Computed values

r²SCAN+U run on CeNbO4 [C2/c], at 600 K finished: lattice thermal conductivity within one 100 nm grain (a) = 1.7 W/(m K), lattice thermal conductivity within one 100 nm grain (b) = 1.5 W/(m K), lattice thermal conductivity within one 100 nm grain (c) = 1.9 W/(m K)
DFT-r2SCAN run on Ca2RhZrO6 [#14], at 300 kelvin finished: frequency below which heat is carried in 100 nm grains (50%) = 88 cm-1, frequency below which heat is carried in 100 nm grains (90%) = 230 cm-1